Simulation summary

monoclinic Li$_{4}$Zn$_{2}$GaVS$_{8}$ (C2, #5) by r²SCAN+rVV10 => volume of the conventional unit cell 638.1 Å³, number of formula units Z 2
monoclinic KNa$_{3}$Zn$_{2}$Ge$_{2}$ (Pm, #6) by DFT-r2SCAN => cell volume 201.2 Å³, number of formula units Z 1
monoclinic H$_{2}$CdO$_{2}$ by DFT-PBEsol => volume of the unit cell (20 atoms) 195.6 Å³, volume per atom 9.778 Å³
tetragonal La$_{2}$Sn (I4/mcm, #140) by r²SCAN+rVV10 => conventional cell volume 413.5 Å³, number of formula units Z 4